Computed values

According to r2SCAN meta-GGA, Y6CoIr (Pmc21) has a density of electronic states at ε_F of 0.96 per eV per atom. According to r2SCAN meta-GGA, DyCdGa (P-62m) has a density of electronic states at ε_F of 0.12 per eV per atom. At the r2SCAN meta-GGA level, Ta14NbMo (Cmmm) shows a density of electronic states at ε_F of 1.13 per eV per atom. At the r2SCAN meta-GGA level, Ti3NiPd2 (Cmmm) shows a density of electronic states at ε_F of 0.96 per eV per atom. According to r2SCAN+rVV10, Cs3Hg2CdBr9 (P-3m1) has a density of electronic states at ε_F of 0.045 per eV per atom. According to r2SCAN meta-GGA, CaPt4Ge2 (P42/mnm) has a density of electronic states at ε_F of 0.43 per eV per atom. At the r2SCAN meta-GGA level, YMnB4 (Pbam) shows a density of electronic states at ε_F of 0.26 per eV per atom. According to r2SCAN meta-GGA, Sc2Pt3Al (R-3m) has a density of electronic states at ε_F of 0.45 per eV per atom. At the r2SCAN meta-GGA level, MgHfPdIn (F-43m) shows a density of electronic states at ε_F of 0.38 per eV per atom. At the r2SCAN meta-GGA level, Ta3Nb2Al (Cmmm) shows a density of electronic states at ε_F of 0.83 per eV per atom. According to r2SCAN meta-GGA, Ni2Al5 (P63/mmc) has a density of electronic states at ε_F of 0.40 per eV per atom. At the r2SCAN meta-GGA level, Hf3NiC (Cmcm) shows a density of electronic states at ε_F of 0.62 per eV per atom. According to r2SCAN meta-GGA, TaNbNiP (P21/m) has a density of electronic states at ε_F of 0.49 per eV per atom. According to r2SCAN meta-GGA, SrCoGe2 (Cmcm) has a density of electronic states at ε_F of 0.48 per eV per atom. At the r2SCAN meta-GGA level, Y2Mg15Zn2 (R-3m) shows a density of electronic states at ε_F of 0.38 per eV per atom. According to r2SCAN meta-GGA, Zr2Co3Ge (P63/mmc) has a density of electronic states at ε_F of 0.75 per eV per atom.